First-principles data

Calculations on MgV2O6 (C2/c, monoclinic) with r2SCAN yield a Fröhlich coupling constant α for holes of 3.60, a polaronic binding energy of a hole of 315 meV and a ⟨ħω_LO⟩ of 81 meV.
With r2SCAN, we obtain for the fluorine Frenkel pair in fluorite-type BaF2 a formation energy for non-interacting defects with full formal charges of 1.78 eV.
With r2SCAN, we obtain for Bi3Pt3O11 (Pn-3) a DOS(E_F) of 0.35 per eV per atom.
With HSE06+D3, we obtain for an ultrathin sheet of CeH2P2O6 (P-3m1, trigonal) (1-layer-thick film) an energy of cleavage of 0.21 J/m².
Calculations on Cu16MgCd7O32 (I-4) with r²SCAN+U yield a heat of formation of -0.90 eV atom⁻¹.
Calculations on SrTiAsO (P63mc, hexagonal) with r2SCAN yield a DOS(E_F) of 0.19 per eV per atom.
Calculations on a neutral Ag vacancy (next to 12 Ag) in Ag4Cu3 (R-3m) (28-atom cell, Cu-rich) with r²SCAN+SOC (remark: doubtful: it includes the strain energy of another functional's geometry) yield a defect formation enthalpy ΔH_f of 0.72 eV.
Calculations on Ca3Ni2Ge7 (Cmmm, orthorhombic) with r2SCAN yield a CIE L* of 78, a CIE 1976 a* coordinate of 5, a CIE b* of 4 and a C* of 7.
Calculations on Ag2NiRhO4 (P2/m, monoclinic) with r2SCAN yield a Curie point of 190 K, a mean-field transition temperature T_MF of 245 K and a bandwidth of spin-wave excitations of 334 meV.
With LDA, we obtain for As3P (P-1, triclinic) a lowest ω_opt(Γ) (< 0 if imaginary) of 17.38 cm-1.
With r2SCAN, we obtain for Y2Sn3 (P4/m, tetragonal) an Y 4d orbital occupancy per atom of 2.2, an Y 4d-band center vs. E_F (occupied states) of -2.13 eV, a Sn 5s orbital occupancy per atom of 1.4, a Sn 5s-band center vs. E_F (occupied states) of -7.32 eV, a Sn 5p orbital occupancy per atom of 2.7 and a Sn 5p-band center vs. E_F (occupied states) of -2.53 eV.
Calculations on Al3PSb2 (I-4m2, tetragonal) (under biaxial strain of +1% in the (110) plane) with PBEsol yield a volume of 26.3 Å³/atom.
Calculations on ML BiOCl supported on TaSe2 with r²SCAN+rVV10 yield an unrelaxed W_sep of 0.228 J/m², a vertical distance between the monolayer and the surface of 3.296 Å and a contact work function of 5.593 eV.
Calculations on Sc3Hf (Imm2) with r2SCAN yield an abs(m_spin) on Sc (SOC) of 0.23 Bohr magnetons and a total spin moment (SOC included) of 1.26 μB per formula unit.
With r2SCAN, we obtain for Ti5Ge2Si2 (Cmce) a saturation magnetisation μ_0M_s of 0.071 T and a P(E_F) of -9 %.
Calculations on the (001) surface of LaNiGa2 (Cmmm) (ending in half a plane of La2Ga over Ni2Ga3) with r2SCAN yield a specific surface energy of 1.24 J/m².
Calculations on La2Ni3CuSb4 (P-4m2) with r2SCAN yield a 5d-projected local density of states at the Fermi level per eV per lanthanum atom of 0.28, a 4f-projected local density of states at the Fermi level per eV per lanthanum atom of 0.082, a 3d-projected local density of states at the Fermi level per eV per nickel atom of 0.39, a 3d-projected local density of states at the Fermi level per eV per copper atom of 0.077, a 5s-projected local density of states at the Fermi level per eV per antimony atom of 0.021 and a 5p-projected local density of states at the Fermi level per eV per antimony atom of 0.22.
With PET-OMat-S (machine-learned potential), we obtain for CsBr2 (C2/m) a lowest ω_opt(Γ) (< 0 if imaginary) of 14.00 cm-1.
With r2SCAN, we obtain for Ca5Si2N6 (C2/m, monoclinic) a centre of the most intense infrared absorption band of 810 cm-1, a maximum IR mode intensity of 1443 km/mol, a sum of IR intensities of 13418 km/mol and a highest polar LO phonon frequency of 907 cm-1.
With r²SCAN+rVV10, we obtain for TlMn2Se4 (P2/m, monoclinic) an average QTAIM charge of Tl of 0.57 e, an average QTAIM charge of Mn of 1.18 e and an average QTAIM charge of Se of -0.73 e.
Calculations on YZr2Co2 (I4/mmm, tetragonal) with r2SCAN yield a real permittivity ε′ at 633 nm of 8.4 and an imaginary part of the dielectric function at 633 nm of 22.
Calculations on SrHgSiS4 (Ama2, orthorhombic) with HSE06 yield a calculated E_gap of 2.94 eV.
With r²SCAN+rVV10, we obtain for Sr2GeTe4 (P21/m, monoclinic) an electron m* (∥ c) of 0.23 mₑ, an electron effective mass m_e* along the b direction of 0.55 mₑ and an electron effective mass perpendicular to the bc plane of 1.7 mₑ.
Calculations on SrIr4Ga2Ge4 (I-42m, tetragonal) with r²SCAN shifted to the HSE06 gap yield an index of refraction at 589 nm for light polarized perpendicular to the c-axis of 4.53 and an index of refraction for c-polarized light (589 nm) of 4.33.
With B3LYP, we obtain for L12 LuPt3 a heat of formation of -1.21 eV atom⁻¹.
With HSE06 with spin–orbit coupling, we obtain for mobile holes (h⁺) in SrZnBi2 (I4/mmm, tetragonal) a Seebeck coefficient S at T = 300 K and doping concentration 1e+18 cm⁻³ of -6 μV/K, a Seebeck coefficient S at T = 300 K and doping concentration 1e+19 cm⁻³ of -2 μV/K, a Seebeck coefficient S at T = 300 K and doping concentration 1e+20 cm⁻³ of 24 μV/K and a Seebeck coefficient S at T = 300 K and doping concentration 1e+21 cm⁻³ of 30 μV/K.
With r²SCAN+rVV10 shifted to the HSE06 gap, we obtain for C8H10BrNO (P-1) a refractive index at 46° from [001] at a wavelength of 589 nm of 1.63, an index of refraction at 589 nm along a principal axis tilted 32° from b of 1.90 and a refractive index at 50° from [001] at a wavelength of 589 nm of 2.02.
With r2SCAN, we obtain for the (100) surface of Ti3Al5 (C2/m) an electron work function of 4.38 eV.
Calculations on the (010) face of C5H9CdClN2S3 (P-1, triclinic) (outermost layer S, subsurface C, H, H and H) with r²SCAN+rVV10 yield a S surface-atom displacement along the outward normal, referenced to the slab center of -0.26 Å.
With r²SCAN with spin–orbit coupling, we obtain for RaPb2Br6 (P-31m) a valence-band spin splitting Δ_v of 0.00 meV, a linear spin-splitting coefficient for holes of 0.00 eV Å, a SOC-induced conduction-band spin splitting of 0.00 meV and a conduction-band spin-splitting coefficient α of 0.00 eV Å.
With r²SCAN+rVV10, we obtain for the tetragonal CaCrO4(101)/tetragonal Ba2SnO4(001) interface a separation work of 0.831 J/m², a minimum distance across the interface d_min of 2.19 Å and a dipole potential step across the interface of 0.182 eV.
With r2SCAN, we obtain for a disordered solid solution of In0.75Mo0.25N (P63mc, hexagonal) (remark: The cell didn't keep the structure that is given, since its atoms moved up to 1.2 Å from their sites, so its values are those of a distorted form) an average magnitude of the local Mo spin moment (atomic spheres) of 0.27 Bohr magnetons.